First-principles data

| crystal | space group | system | theory | ⟨δ⟩ relative to InSb [mm/s] |
|---|---|---|---|---|
| monoclinic Al2LaSr2Sb4 | C2/m, monoclinic | 121Sb Mössbauer effect | r²SCAN+rVV10 | 0.68 |
| triclinic Sb17S27 | P1, triclinic | 121Sb Mössbauer effect | r²SCAN+rVV10 | -5.60 |
| monoclinic PdBa2Sb2 | C2/m, monoclinic | 121Sb Mössbauer effect | r²SCAN+rVV10 | 0.76 |
| Mg2TaPd3Sb3 | Cc | 121Sb Mössbauer spectrum | r²SCAN | 1.88 |